RbGaS2 (space group C2/c); r2SCAN+rVV10; one-dimensional rms displacement of Rb atoms at 298 K 0.146 Å; one-dimensional rms displacement of Ga atoms at 298 K 0.104 Å; one-dimensional rms displacement of S atoms at 298 K 0.120 Å
Y3O2F5 (space group Pnma); DFT (r2SCAN); rigidity modulus 52.0 GPa; Young's modulus of elasticity 135 GPa; Poisson coefficient 0.29; D_calc 5.04 g/cm³; incompressibility K 109 GPa; elastic anisotropy (universal index) 0.38
AgVO3 (space group R3c); r2SCAN+U; ΔHf -1.65 eV/atom
CaFeTeO6 (space group P312); r2SCAN+U; electron effective mass in the ab plane 2.6 m_0; electron effective mass along c 3.9 m_0
NaEr(PO4)F (space group C2/m); DFT (r2SCAN); rigidity modulus 56.7 GPa; Young's modulus of elasticity 147 GPa; Poisson coefficient 0.30; D_calc 5.38 g/cm³; incompressibility K 122 GPa; elastic anisotropy (universal index) 1.5
Ge2SiS4 (space group P2_1/c), electrons; HSE06 + SOC; Seebeck coefficient α for a doping density of 1e+18/cm³ at 600 K -707 μV K⁻¹; Seebeck coefficient α for a doping density of 1e+19/cm³ at 600 K -508 μV K⁻¹; Seebeck coefficient α for a doping density of 1e+20/cm³ at 600 K -312 μV K⁻¹; Seebeck coefficient α for a doping density of 1e+21/cm³ at 600 K -126 μV K⁻¹
La2PtAu (space group P21/m); DFT (r2SCAN); calculated band gap with SOC 0.00 eV
rock salt manganese mononitride (space group Fm-3m); r2SCAN + SOC; N orbital moment for magnetization along the a axis 0.000 μB
V2O3F3 (space group P1); r2SCAN+U; band gap pressure coefficient 6.4 meV/GPa; calculated slope of Eg versus the natural logarithm of volume -0.17 eV; calculated direct-gap volume deformation potential aV -0.17 eV; log-log slope of magnetic moment versus volume 0.17; incompressibility K 26.0 GPa
film of rutile IrO2(100) on orthorhombic La3TaO7(001); r2SCAN+rVV10 with HSE06 band edges (remark: this method failed a lab check: a barrier's change between two metals on one substrate); n-type SBH 3.32 eV; p-type SBH 1.61 eV
La3Zn3SbSi2O14 (space group P321); hybrid DFT (HSE06); calculated band gap 5.22 eV
1T-titanium disulfide, lithium atom occupying a titanium lattice site (Li_Ti), 1 out of 9; PET-OMat-S (machine-learned potential) (remark: doubtful: it includes the strain energy of another functional's geometry); substitution energy E_sub 4.08 eV
BaMgZn2Al (space group I4mm); DFT (r2SCAN); electric field gradient Vzz at Ba 1.27 ×10²¹ V/m²; EFG asymmetry parameter η at the Ba site 0.00; absolute value of the nuclear quadrupole coupling constant of barium 7.24 MHz; highest-frequency Ba NQR line 3.62 MHz; electric field gradient Vzz at Mg -0.31 ×10²¹ V/m²; EFG asymmetry parameter η at the Mg site 0.00
ScAlTeO6 (space group P-31c), vacancy on the tellurium sublattice (V_Te); hybrid DFT (HSE06) (remark: further charges may be stable); (3+/+) transition level above the valence band 1.47 eV; (3+/+) transition level below the conduction band 3.82 eV; (+/0) donor level above the valence band 1.93 eV; (+/0) donor level below the conduction band 3.37 eV; (0/2−) transition level above the valence band 2.73 eV; (0/2−) transition level below the conduction band 2.57 eV
NiAu3Bi8 (space group R-3); r2SCAN+rVV10; calculated band gap with SOC 0.00 eV
Ti3AlC4 (space group Pm-3m); DFT (r2SCAN); average linear thermal expansion coefficient at 100 K 2.1 ppm/°C; average linear thermal expansion coefficient at 200 K 5.4 ppm/°C; average linear thermal expansion coefficient at 300 K 7.3 ppm/°C; average linear thermal expansion coefficient at 400 K 8.3 ppm/°C; average linear thermal expansion coefficient at 500 K 8.8 ppm/°C; average linear thermal expansion coefficient at 700 K 9.3 ppm/°C
TiCuAl (space group P-6m2), neutral vacancy on the titanium sublattice (V_Ti), 36-atom supercell, referenced to the pure elements; DFT-PBEsol; formation energy E_f 2.65 eV
Cu3ZrO4 (space group P-1); DFT (r2SCAN); maximum local magnetic moment 0.36 μB; spontaneous magnetization 0.00 T; magnetic energy difference ΔE = E_other − EFM (lowest-energy other order) -14 meV per magnetic atom
Ti6Pt7Al16 (space group Fm-3m); DFT (r2SCAN) (remark: metallic, and in good metals electrons carry most of the heat); B/G ratio 2.03; speed of longitudinal sound waves 5.73 km s⁻¹; transverse speed of sound 3.13 km s⁻¹; average elastic wave velocity vm 3.49 km s⁻¹; ΘD 416 K; amorphous limit of the lattice thermal conductivity 1.1 W/m-K
Na3AgS2 (space group Ibam), electrons; r2SCAN + SOC; peak τ-scaled power factor σS²/τ at 300 K 2.7 ×10¹⁰ W/(m K² s); peak τ-scaled power factor σS²/τ at 600 K 7.3 ×10¹⁰ W/(m K² s); peak τ-scaled power factor σS²/τ at 900 K 13 ×10¹⁰ W/(m K² s)
AgBi2F11 (space group Ibam); DFT (r2SCAN); Bi–F nearest-neighbor distance 2.02 Å; Ag–F nearest-neighbor distance 2.31 Å
tetragonal GeO2(110) with a B2 YAg(110) overlayer; r2SCAN+rVV10; shortest nearest-neighbor distance across the interface 2.24 Å; interface dipole Δ -2.36 eV
BeCdSi2As4 (space group I-4), uniaxial [001] strain of -2.25%, laterally clamped; TPSSh; calculated band gap 1.71 eV
Sr2MgAg3As4 (space group P-4m2); DFT (r2SCAN); electronic density of states at the Fermi level N(EF) 0.13 per eV per atom